DFT results

RuAl (ruthenium aluminide) (P4/mmm) was studied in MS0, where its volume of the unit cell equals 26.43 Å³, its number of atoms in the cell equals 2 and its volume per atom equals 13.22 Å³. Within MACE-MPA-0 (machine-learned potential), SnPtO4 (Cmmm) is found to have a volume of the unit cell (12 atoms) of 144.5 Å³. KNbSe2 (P63/mmc) was studied in r2SCAN, where its volume of the unit cell (8 atoms) equals 183.5 Å³. alpha-Ga2O3 (R-3c) was studied in PBE, where its cell volume (hexagonal axes) equals 303.2 Å³ and its number of formula units Z equals 6. Rb2Hg2PdBr8 (C2/m) was studied in PBE, where its cell volume (26 atoms) equals 950.3 Å³. Within BEEF-vdW, CoNiAl (I4mm) is found to have a volume of the conventional unit cell (Z = 2) of 70.54 Å³. AgCu2Al4 (I4/mmm) was studied in PBEsol, where its conventional cell volume (14 atoms) equals 214.5 Å³ and its volume per atom equals 15.32 Å³. Ag2Mg4Ga2Se7S (Pm) was studied in PET-MAD-S 1.6 (machine-learned potential), where its volume of the unit cell equals 403.4 Å³ and its number of formula units Z equals 1. Within r2SCAN, B2 cadmium oxide is found to have a volume of the conventional unit cell (Z = 1) of 24.12 Å³. Within HSE06+D3, K2AlAsS (Pbam) is found to have a conventional cell volume of 532.8 Å³, a number of atoms in the cell of 20 and a volume per atom of 26.64 Å³. Within SCAN, Zr3Ga (Pm-3n) is found to have a conventional cell volume of 165.7 Å³ and a number of atoms in the cell of 8. Hf3ScGe4Sb4 (Pmm2) was studied in PBEsol, where its volume of the unit cell (12 atoms) equals 243.9 Å³. YGa3Al4N8 (Cm) was studied in PBEsol, where its volume of the conventional unit cell (32 atoms) equals 372.2 Å³. H-type lanthanum disilicate (P-1) was studied in PBEsol, where its conventional cell volume equals 571.7 Å³ and its number of atoms in the cell equals 44. Within mBEEF, YCuGa5 (P4/mmm) is found to have a volume of the conventional unit cell of 123.7 Å³, a number of formula units Z of 1 and a volume per atom of 17.67 Å³. Li3LaO (P4/nmm) was studied in r2SCAN, where its volume of the unit cell equals 231.7 Å³ and its number of atoms in the cell equals 10. Mg2Pd3Sb (P-3m1) was studied in PBEsol, where its conventional cell volume (Z = 2) equals 196.4 Å³. PbSi5C3Ge3 (P3m1) was studied in PBEsol, where its cell volume V (Z = 1) equals 186.1 Å³. Within r2SCAN+rVV10, LiAgO2 (P2_1/m) is found to have a unit-cell volume (Z = 2) of 92.80 Å³. ScTiNiSi2 (C2/m) was studied in r2SCAN, where its volume of the conventional unit cell (20 atoms) equals 297.6 Å³ and its volume per atom equals 14.88 Å³. Within PBEsol, CuAu3Ag2Zn8 (Pm) is found to have a unit cell volume of 219.5 Å³ and a number of atoms in the cell of 14. TaMo3 (P4/mmm) was studied in PBE, where its volume of the conventional unit cell (4 atoms) equals 65.24 Å³ and its volume per atom equals 16.31 Å³. Within r2SCAN, CdAl2O4 (cadmium aluminate) (Imma) is found to have a unit cell volume of 295.5 Å³ and a number of formula units Z of 4. Within r2SCAN+SOC, NaNCO (R3m) is found to have a cell volume (hexagonal axes) of 166.0 Å³, a number of atoms in the cell of 12 and a volume per atom of 13.83 Å³. Within r2SCAN, K2PtS2 (Cmc21) is found to have a unit cell volume (Z = 4) of 497.7 Å³ and a volume per atom of 24.88 Å³. Fe3RhCo2 (Pmma) was studied in MACE-MPA-0 (machine-learned potential), where its conventional cell volume (Z = 2) equals 148.7 Å³. Within r2SCAN, BaVTeO6 (P-31c) is found to have a unit cell volume (18 atoms) of 268.2 Å³. AuFeO2 (C2/m) was studied in MACE-MPA-0 (machine-learned potential) (remark: doubtful), where its cell volume V (8 atoms) equals 103.8 Å³. Within PET-OMat-S (machine-learned potential), PbFe2HfO6 (R32) (remark: not the ground state) is found to have a conventional cell volume (hexagonal axes, Z = 3) of 361.2 Å³. Within r2SCAN, Ni3Cu6Sn2Bi (P3m1) is found to have a volume of the unit cell (12 atoms) of 169.3 Å³ and a volume per atom of 14.11 Å³. Within optB88-vdW, 1T-tantalum diselenide is found to have a cell volume of 68.70 Å³, a number of formula units Z of 1 and a volume per atom of 22.90 Å³. BeMg3Se4 (R3m) was studied in CAM-B3LYP+SOC, where its volume of the conventional unit cell (hexagonal axes, 24 atoms) equals 574.0 Å³ and its volume per atom equals 23.92 Å³.